Simulation summary

| Compound | Symmetry | Method | Result |
|---|---|---|---|
| MoAlO5 | C2/c | r²SCAN+U | volumetric mass density 3.57 g/cm³; formation energy with respect to competing phases 186 meV atom⁻¹ |
| NiLi2O3 | C2/m | r2SCAN | volumetric mass density 4.23 g/cm³; formation energy with respect to competing phases -70 meV atom⁻¹; cohesive energy 4.38 eV per atom |